[r2SCAN+rVV10] cubic Rb2PdSnBr6 (Fm-3m): first-neighbor distance r(Pd–Br) = 2.63 angstrom, first-neighbor distance r(Sn–Br) = 2.79 angstrom, first-neighbor distance r(Rb–Br) = 3.83 angstrom
[r2SCAN] hexagonal Pd6In2P (P-62m): formation energy = -0.55 eV atom⁻¹
[HSE06] SrPdTe (I41md): calculated direct band gap = 0.94 eV, calculated band gap in the presence of spin-orbit coupling = 0.55 eV, calculated direct band gap with SOC = 0.91 eV
[r2SCAN+rVV10] orthorhombic GaSnI2Cl (Cmcm): first-neighbor distance r(Sn–Cl) = 2.87 angstrom, first-neighbor distance r(Ga–Cl) = 2.98 angstrom, first-neighbor distance r(Sn–I) = 3.15 angstrom
[PBEsol] orthorhombic GaAl2B2P4N (Imm2): formation energy = -0.33 eV atom⁻¹
[r2SCAN] BaAg2GeF8 (P2/m): first-neighbor distance r(Ge–F) = 1.80 angstrom, first-neighbor distance r(Ag–F) = 2.36 angstrom, first-neighbor distance r(Ba–F) = 2.64 angstrom
[r2SCAN] orthorhombic calcium scandium oxide (CaSc2O4) (Cmcm): K0 = 162 GPa
[r2SCAN] hexagonal Mg6AuGa2 (P-62m): electronic density of states N(EF) with SO coupling = 0.36 per eV per atom
[r2SCAN+rVV10] orthorhombic Be2PoTe(010) (Pna2_1): γ_surf = 0.48 J m⁻²
[r2SCAN] cubic Fe2AlS4 (Fd-3m): formation energy = -0.74 eV atom⁻¹
[HSE06 + SOC] Tl2BeF4 (Pnma), electrons: Seebeck coefficient (1e+18 cm⁻³ doping, 600 K) = -629 uV/K, Seebeck coefficient (1e+19 cm⁻³ doping, 600 K) = -432 uV/K, Seebeck coefficient (1e+20 cm⁻³ doping, 600 K) = -243 uV/K, Seebeck coefficient (1e+21 cm⁻³ doping, 600 K) = -97 uV/K
[r2SCAN+rVV10] BaUP2S8 (P42/mbc): ⟨q_Bader⟩(Ba) = 1.54 e, ⟨q_Bader⟩(U) = 2.17 e, ⟨q_Bader⟩(P) = 1.63 e, ⟨q_Bader⟩(S) = -0.87 e